formula, symmetry, case, theory, remark, result
rhombohedral O12S3Sb2, R-3c, -, HSE06, -, "calculated smallest direct band-gap energy E_g,dir 5.14 eV; calculated band gap with SOC 4.96 eV; calculated lowest direct bandgap including spin-orbit interaction 4.97 eV"
orthorhombic InS5SbSr2, Cmc2_1, -, r2SCAN+rVV10, -, average Sr Bader charge 1.56 e; average In Bader charge 1.29 e; average Sb Bader charge 1.26 e; average S Bader charge -1.13 e
monoclinic C4Hf4Zr, Cm, -, r2SCAN, -, formation energy per atom -1.00 eV atom⁻¹
orthorhombic FH3Mg2, Cmcm, -, r2SCAN shifted to the HSE06 gap, -, refractive index in the long-wavelength limit 1.68; high-frequency dielectric constant 2.81; refractive index at 589 nm 1.71; birefringence in the long-wavelength limit 0.062; double refraction for 589 nm light 0.069; reciprocal dispersive power 33
PtCoO2(0001) (R-3m)/BeAl2O4(010) (Pnma) interface, -, -, r2SCAN+rVV10, -, shortest distance across the interface 2.01 Å; dipole potential step across the interface -0.119 eV
MnGa(110) (P4/mmm) on top of BeS(110) (F-43m), -, -, r2SCAN+rVV10 with HSE06 band edges, this method failed a lab check: a barrier's change between two metals on one substrate, n-SBH 1.60 eV; p-SBH 2.47 eV
Nb3Ge, P42/n, -, r2SCAN, -, bulk modulus 185 GPa
rhombohedral LaAlO3, R-3c, Hf on Al's site next to Sr on La's site, HSE06, -, E_b (positive if bound) for neutral pair from neutral constituents 5.36 eV
tetragonal AgAl2CuTe4, I-4, Cu vacancy defect (Vac_{Cu}), HSE06, -, acceptor level (0/-) above E_v 0.08 eV; acceptor level (0/-) below E_c 2.04 eV
tetragonal Pd2TiZn, I4/mmm, -, r2SCAN, -, real dielectric function ε_1(633 nm) 4.0; dielectric loss factor ε″ at 633 nm wavelength 25
rhombohedral CoCr3Mg2S8, R-3m, at 300 kelvin, r2SCAN, -, "phonon thermal conductivity (κ_ph) 20 W/(m·K); isotopically pure lattice thermal conductivity 21 W/(m·K); lattice thermal conductivity at a grain size of 100 nm 8.9 W/(m·K); lattice contribution to the thermal diffusivity 10 mm²/s; constant-volume volumetric heat capacity ρc_v 1.97 MJ/(m³ K); anharmonic linewidth/frequency (heat-capacity-weighted, %) 0.44"
orthorhombic F4Pt, Fdd2, -, r2SCAN with spin–orbit coupling, "The undoped crystal's own electrons and holes change the coefficient by 10 μV/K or more up to 10¹⁸ per cm³ at 900 K, and the second set's often at heavier doping and lower temperature too. Those values hang on the gap, and on giving electrons and holes the same relaxation time. r2SCAN usually makes a gap too narrow. HSE06 gives these bands a gap of 3.33 eV; The holes are so heavy that they may hop rather than move in bands, which the calculation assumes", intrinsic electron or hole concentration at 900 K 7.7e+16 per cm³
monoclinic Ca5S4Se, C2/m, "interstitial H atom (H_{i}), under the most favorable growth conditions for the defect", r2SCAN with HSE06 band edges, -, formation energy at the VBM for charge state +1 0.29 eV; formation energy at the VBM for charge state -1 4.26 eV
rhombohedral In2IrLa6Rh, R-3, -, r2SCAN, -, optical reflectivity R at 450 nm 49 %; optical reflectivity R at 550 nm 55 %; optical reflectivity R at 633 nm 57 %; optical reflectivity R at 650 nm 57 %
rhombohedral CrMoO6V2, R3, (0001)-plane biaxial strain: -1.6%, MS0, doubtful, magnetization M 0.01 Bohr magnetons per atom
monoclinic FePtSe4, C2/m, -, r2SCAN+rVV10, -, magnetization M 0.00 Bohr magnetons per atom